DFT results

r2SCAN predicts that rhombohedral CaHf(BO3)2 [No. 148] has a cell volume (hexagonal axes, 30 atoms) of 336.6 Å³ and a volume per atom of 11.22 Å³.
r2SCAN gives cubic AlB3P4 [No. 215] a volume of the unit cell of 110.8 Å³ and a number of atoms in the cell of 8.
PET-OMat-S (machine-learned potential) gives trigonal In3Sc2AlN6 [No. 157] a volume of the conventional unit cell (12 atoms) of 174.5 Å³.
PET-MAD-S 1.6 (machine-learned potential) predicts that CuZnO2 [Pmma] (remark: doubtful: it relaxed to a cell whose proportions differ from the given one's by over 8%) has a unit cell volume of 96.27 Å³ and a number of formula units Z of 2.
HSE06+D3(BJ) predicts that triclinic C6H5FN2 [No. 2] has a cell volume of 295.7 Å³, a number of atoms in the cell of 28 and a volume per atom of 10.56 Å³.
HSE06+D3 gives Ga12TeS11 [P31m] a volume of the unit cell (24 atoms) of 518.6 Å³ and a volume per atom of 21.61 Å³.
r2SCAN gives Ba3Sr2Au2 [C2/m] a volume of the conventional unit cell (Z = 2) of 616.3 Å³.
r2SCAN predicts that orthorhombic CmCr2B6 [No. 71] has a unit cell volume of 165.4 Å³, a number of atoms in the cell of 18 and a volume per atom of 9.190 Å³.
r2SCAN predicts that rhombohedral Ti2Mn3Fe [No. 166] has a volume of the unit cell (hexagonal axes, Z = 3) of 238.5 Å³.
PBE predicts that magnesium monoxide has a unit cell volume (Z = 4) of 78.63 Å³ and a volume per atom of 9.829 Å³.
PET-OMAD-S (machine-learned potential) predicts that orthorhombic SnCuS2 [No. 53] has a cell volume (Z = 2) of 155.4 Å³ and a volume per atom of 19.43 Å³.
TM gives LiNbO3-type ZnSnO3 [R3c] a unit cell volume (hexagonal axes, Z = 6) of 342.8 Å³.
GFN1-xTB (tight binding) gives PbSi7C4 [P3m1] a cell volume of 187.5 Å³ and a number of atoms in the cell of 12.
PBEsol predicts that monoclinic ScHfTi2N5 [No. 8] has a volume of the conventional unit cell of 204.1 Å³ and a number of atoms in the cell of 18.
r2SCAN predicts that tetragonal RuIr4 [No. 87] has a unit cell volume of 140.5 Å³, a number of formula units Z of 2 and a volume per atom of 14.05 Å³.
MS0 predicts that hexagonal Zr3Pt2NiAl3 [No. 189] has a unit-cell volume of 152.9 Å³, a number of atoms in the cell of 9 and a volume per atom of 16.98 Å³.